First-principles data

Zr6AuAg (I4/mmm, no. 139), neutral Zr vacancy (next to 12 Zr), vs. pure elements, 32 atoms/cell | HSE06 (remark: doubtful: it includes the strain energy of another functional's geometry) | formation energy 3.77 eV
Ta3SBr7 (Cm, no. 8) | r2SCAN+rVV10 and r2SCAN | strongest infrared line 175 cm-1 | strongest infrared line's intensity 150 km/mol | total infrared intensity 590 km/mol | highest polar longitudinal frequency 424 cm-1
La2Rh4GeSi3 (P-4m2, no. 115) | r²SCAN | elastic constant (C11) 223 GPa | elastic constant (C12) 110 GPa | elastic constant (C13) 117 GPa | elastic constant (C33) 212 GPa | elastic constant (C44) 67.8 GPa | elastic constant (C66) 53.3 GPa
Fm-3m BaTe(100) on I41/a SrWO4(001) | r2SCAN+rVV10 | work of separation 0.409 J/m² | shortest distance across 2.84 Å | interface dipole 0.137 eV
CoMnO4 (Pmc21, no. 26) | r2SCAN+U+rVV10 | highest phonon frequency 708 cm-1 | highest longitudinal phonon frequency at gamma 708 cm-1 | mean phonon frequency 446 cm-1 | Debye temperature of the mean phonon frequency 855 K | widest phonon gap 0 cm-1 | zero point energy 82.9 meV/atom
Sn2Ge3C (P3m1, no. 156), (10-10)-plane biaxial strain: +2.4% | r²SCAN | lowest optical phonon at the zone centre (negative if imaginary) 48.96 cm⁻¹
As2TeSe2(201) surface (C2/m, no. 12), top layer Se, then Se and AsTe, from the bulk band edges | r2SCAN+rVV10 | surface electron affinity 4.51 eV
Ta2V2CrRh (P-1, no. 2) | HSE06 (remark: doubtful: it includes the strain energy of another functional's geometry) | energy relative to the Amm2 order 33.40 meV/atom